Computed values

According to LDA, Ag3Y2Ba in P4/mmm, tetragonal has a mean density of states in a window of roughly ±0.2 eV centred on EF of 0.751 states/eV per atom. At the r2SCAN level, SnZnMgGeN4 in Pc, monoclinic shows a ΔEf of -0.4 eV atom⁻¹.